{"formula": "MgB2H8", "sg": "P-4n2", "xc": "r2SCAN+rVV10", "cell volume V [Å³]": 180.2, "number of atoms in the cell": 22}
{"formula": "Li5AgCu", "sg": "Imm2", "xc": "DFT-HSE06", "remark": "doubtful: it relaxed to a cell whose proportions differ from the given one's by over 8%", "unit-cell volume [Å³]": 228.6, "number of atoms in the cell": 14}
{"formula": "intermetallic V2MoAl", "sg": "Ama2", "xc": "r2SCAN+SOC", "volume of the conventional unit cell (Z = 4) [Å³]": 226.5}
{"formula": "intermetallic CaYPd4Al2", "sg": "P-6m2", "xc": "SevenNet-0 (machine-learned potential)", "unit cell volume [Å³]": 154.3, "number of atoms in the cell": 8}
{"formula": "Y2TaNbO8 (yttrium tantalum niobium oxide)", "sg": "P2", "xc": "SevenNet-0+D3(BJ) (machine-learned potential)", "unit cell volume (12 atoms) [Å³]": 148.8, "volume per atom [Å³]": 12.40}
{"formula": "intermetallic IrCu11", "sg": "C2/m", "xc": "DFT-PBEsol", "cell volume V [Å³]": 278.5, "number of formula units Z": 2, "volume per atom [Å³]": 11.61}
{"formula": "perovskite KCoF3", "sg": "Pm-3m", "xc": "PBE0", "cell volume V (Z = 1) [Å³]": 68.05}
{"formula": "SrC2 (strontium carbide)", "sg": "P4_2/mnm", "xc": "DFT (LDA)", "unit cell volume (6 atoms) [Å³]": 116.2}